First-principles data

crystal & space group & functional & CIELAB lightness & CIELAB a* & CIE b* & colour coordinate C* (CIELAB) \\
\hline
CrPdP & P6̄2m & r2SCAN meta-GGA & 75 & 0.00 & 1 & 1 \\
CuGa₄Al & I4/mcm & r2SCAN meta-GGA & 93 & 0.00 & -1 & 1 \\
C15 UMn₂ & - & r2SCAN meta-GGA & 82 & 2 & 2 & 3 \\
TiAuB & Cmcm & r2SCAN meta-GGA & 76 & 1 & 3 & 3 \\
Ca₂Pd₅InAl₂ & P4/mbm & r2SCAN meta-GGA & 83 & 2 & 9 & 9 \\
Ag4Au2In & C2/m & r2SCAN meta-GGA & 89 & -3 & 8 & 9 \\
Sr₂Au₇Bi & P4̄m2 & r2SCAN meta-GGA & 79 & 4 & 10 & 11 \\
BaAg₄F₁₂ & Im3̄m & r2SCAN meta-GGA & 92 & -7 & 19 & 21 \\
Sc₆Pd₅Au & Cmmm & r2SCAN meta-GGA & 70 & 11 & 28 & 30 \\
Zr₆CoSn₂ & P6̄2m & r2SCAN meta-GGA & 75 & 2 & 4 & 4 \\
SrCa₃Au & Pm3̄m & r2SCAN meta-GGA & 84 & -3 & 10 & 10 \\
Mg₁₄AgIn & P4/mmm & r2SCAN meta-GGA & 96 & 0.00 & 0.00 & 0.00 \\